DFT results

r2SCAN+rVV10 predicts that amorphous As11Te89 (remark: a learned potential made the glass) has a mass density of 5.69 g/cc.
r2SCAN+rVV10 predicts that ScKSeS (R3m) has a ρ of 3.36 g/cc, an energy relative to the most stable decomposition products of 6 meV per atom and an atomisation energy per atom of 4.70 eV/atom.